First-principles data

AgF2 (space group Pbcn, #60) was studied in r2SCAN+rVV10, where its elastic constant (C11) equals 65.2 GPa, its elastic constant (C12) equals 31.1 GPa, its elastic constant (C13) equals 34.3 GPa, its elastic constant (C22) equals 38.2 GPa, its elastic constant (C23) equals 38.4 GPa and its elastic constant (C33) equals 124 GPa.